Sc2PAs (R-3m) / optB88-vdW / unit cell volume (hexagonal axes) 236.0 Å³ / number of formula units Z 3 / volume per atom 19.67 Å³
strontium metaborate (SrB2O4) (Pbcn) / DFT-r2SCAN / unit cell volume (28 atoms) 343.8 Å³ / volume per atom 12.28 Å³
LuFeCo (Cmcm) / DFT-r2SCAN / unit cell volume (24 atoms) 367.4 Å³
α-quartz silica / DFT-PBEsol / unit cell volume 108.8 Å³ / number of atoms in the cell 9
Pb2GeBr6 (R-3m) / rev-vdW-DF2 / unit cell volume (hexagonal axes, Z = 3) 912.1 Å³ / volume per atom 33.78 Å³
α-Bi2O2(SeO3) / DFT-HSE06 / unit cell volume 1059 Å³ / number of atoms in the cell 64
Ta2Te9 (C2/c) / rev-vdW-DF2 / unit cell volume (Z = 4) 1399 Å³
Th5IrTe4 (C2/m) / r2SCAN+rVV10 / unit cell volume 615.0 Å³ / number of formula units Z 2